Simulation summary

## Na<sub>2</sub>O<sub>3</sub>U (C2/m)
MACE-MPA-0+D3(BJ) (machine-learned potential) results
cell volume (Z = 4): 332.8 Å³

## berndtite (S<sub>2</sub>Sn) (P-3m1)
r2SCAN+rVV10 results
cell volume (3 atoms): 69.21 Å³

## CaSn(CO3)2 (Pbca)
r²SCAN results
cell volume: 1022 Å³
number of atoms in the cell: 80
volume per atom: 12.77 Å³

## MoTc<sub>3</sub>Zr<sub>2</sub> (R-3m)
r²SCAN results
cell volume (hexagonal axes): 311.6 Å³
number of formula units Z: 3
volume per atom: 17.31 Å³

## CoCu<sub>3</sub> (P-6m2)
MACE-MPA-0 (machine-learned potential) results
cell volume (4 atoms): 46.81 Å³

## Hg5S4Te (I-4m2)
DFT-LDA results
cell volume (20 atoms): 529.3 Å³

## AlGeHSr (P3m1)
r2SCANh results
cell volume: 77.40 Å³
number of atoms in the cell: 4

## ordered MoSe<sub>1.5</sub>Te<sub>0.5</sub> (Pmm2)
MACE-MPA-0+D3(BJ) (machine-learned potential) results
cell volume (12 atoms): 257.2 Å³

## Ru<sub>7</sub>Ti (Fm-3m)
GFN1-xTB (tight binding) results
cell volume (32 atoms): 454.1 Å³

## Au<sub>2</sub>CoTe<sub>5</sub> (P-6m2)
r2SCAN+rVV10 results
cell volume: 210.6 Å³
number of atoms in the cell: 8

## Hf<sub>2</sub>O<sub>9</sub>Pb<sub>3</sub>Zr (P4/mmm)
MACE-MPA-0 (machine-learned potential) results
cell volume (15 atoms): 218.2 Å³
volume per atom: 14.55 Å³

## Nb3Ag5 (P-1)
r²SCAN results
cell volume: 1266 Å³
number of formula units Z: 9